Calculated properties

Crystal & Space group & Theory & Result \\
\hline
ZrPt3Se5Te3 & P3m1 & rev-vdW-DF2 & unit cell volume 278.6 Å³; number of atoms in the cell 12; volume per atom 23.22 Å³ \\
Cd3HgZn2Se6 & P1 & Stillinger-Weber (force field) & unit cell volume (Z = 1) 312.2 Å³ \\
Ba2Zr2Hf3O12 & R-3 & DFT (PBEsol) & unit cell volume (hexagonal axes) 787.7 Å³; number of atoms in the cell 57; volume per atom 13.82 Å³ \\
ScAlO2Cl2 & Pmm2 & rVV10 & unit cell volume 101.1 Å³; number of formula units Z 1; volume per atom 16.86 Å³ \\
MgAu2O4 & I41 & DFT (r2SCAN) & unit cell volume 333.2 Å³; number of formula units Z 4 \\
Ti2NbAu & P4/mmm & DFT (r2SCAN) & unit cell volume (4 atoms) 66.92 Å³; volume per atom 16.73 Å³ \\
inverse spinel MgIn2S4 & Imma & hybrid DFT (HSE06) & unit cell volume 621.6 Å³; number of formula units Z 4 \\
TaTi4C5 & I4/m & DFT (r2SCAN) & unit cell volume (20 atoms) 206.9 Å³ \\
Mo2CuRh & I4/mmm & hybrid DFT (HSE06) & unit cell volume 111.4 Å³; number of formula units Z 2 \\
LaAg2Si2 & I4/mmm & DFT (r2SCAN) & unit cell volume 197.8 Å³; number of formula units Z 2; volume per atom 19.78 Å³ \\
BaGe(BO3)2 & R-3 & r²SCAN+rVV10 & unit cell volume (hexagonal axes) 348.9 Å³; number of atoms in the cell 30 \\
Dy2InGe2 & P4/mbm & DFT (r2SCAN) & unit cell volume 225.2 Å³; number of formula units Z 2 \\
VAl12 & Im-3 & DFT (r2SCAN) & unit cell volume 426.9 Å³; number of atoms in the cell 26 \\
Ge2ZrTiO6 & Fm-3m & DFT (PBEsol) & unit cell volume 497.6 Å³; number of formula units Z 4; volume per atom 12.44 Å³ \\
bct Si & I4/mmm & PET-MAD-S 1.6 (machine-learned potential) & unit cell volume (8 atoms) 170.7 Å³ \\
Y2ScAlO6 & R-3 & PET-OMat-S (machine-learned potential) & unit cell volume (hexagonal axes, 30 atoms) 349.6 Å³ \\
Si3P4 & C2/m & DFT (r2SCAN) & unit cell volume 2030 Å³; number of atoms in the cell 84; volume per atom 24.17 Å³ \\
TlNO2 & P3121 & MACE-MPA-0 (machine-learned potential) & unit cell volume 215.7 Å³; number of atoms in the cell 12 \\
Ga4AlP2BiSb2 & Cm & DFT (PBEsol) & unit cell volume (20 atoms) 507.6 Å³ \\
K3LiSiO4 & C2 & DFT (r2SCAN) & unit cell volume (Z = 4) 571.7 Å³; volume per atom 15.88 Å³ \\
Ni2PtGe4 & R-3m & DFT (r2SCAN) & unit cell volume (hexagonal axes) 320.5 Å³; number of formula units Z 3 \\
Cs2K3NaBr6 & C2/m & r²SCAN+rVV10 & unit cell volume (Z = 2) 902.4 Å³; volume per atom 37.60 Å³ \\
Y2Ni2In & P4/mbm & DFT (r2SCAN) & unit cell volume (Z = 2) 199.6 Å³ \\
WCo3Si5 & I-4m2 & DFT (r2SCAN) & unit cell volume (Z = 2) 236.5 Å³ \\